Simulation summary

[r²SCAN] β-Ti3Au in #223: states at the Fermi level per eV per atom of its element (Ti 3d) = 0.97, states at the Fermi level per eV per atom of its element (Au 5d) = 0.10
[r²SCAN] SrCu2SbAs in P4/nmm: states at the Fermi level per eV per atom of its element (Sr 4d) = 0.16, states at the Fermi level per eV per atom of its element (Cu 3d) = 0.19, states at the Fermi level per eV per atom of its element (Sb 5s) = 0.013, states at the Fermi level per eV per atom of its element (Sb 5p) = 0.60, states at the Fermi level per eV per atom of its element (As 4s) = 0.042, states at the Fermi level per eV per atom of its element (As 4p) = 0.48
[r²SCAN] Nb5Sn in #65: states at the Fermi level per eV per atom of its element (Nb 4d) = 0.82, states at the Fermi level per eV per atom of its element (Sn 5s) = 0.020, states at the Fermi level per eV per atom of its element (Sn 5p) = 0.23
[r2SCAN+U] W17O47 in P2/m: states at the Fermi level per eV per atom of its element (W 5d) = 0.18, states at the Fermi level per eV per atom of its element (O 2p) = 0.018
[r²SCAN] K3Sr(BO3)2 in #164: states at the Fermi level per eV per atom of its element (Sr 4d) = 0.094, states at the Fermi level per eV per atom of its element (B 2p) = 0.002, states at the Fermi level per eV per atom of its element (O 2p) = 0.79
[r²SCAN] LaAg4Ga8 in #139: states at the Fermi level per eV per atom of its element (La 5d) = 0.56, states at the Fermi level per eV per atom of its element (La 4f) = 0.14, states at the Fermi level per eV per atom of its element (Ag 4d) = 0.064, states at the Fermi level per eV per atom of its element (Ga 4s) = 0.12, states at the Fermi level per eV per atom of its element (Ga 4p) = 0.23
[r²SCAN] YAg3Al2 in #63: states at the Fermi level per eV per atom of its element (Y 4d) = 1.16, states at the Fermi level per eV per atom of its element (Ag 4d) = 0.080, states at the Fermi level per eV per atom of its element (Al 3p) = 0.46
[r²SCAN] HoCoGe2 in #63: states at the Fermi level per eV per atom of its element (Ho 5d) = 0.42, states at the Fermi level per eV per atom of its element (Co 3d) = 0.69, states at the Fermi level per eV per atom of its element (Ge 4s) = 0.029, states at the Fermi level per eV per atom of its element (Ge 4p) = 0.19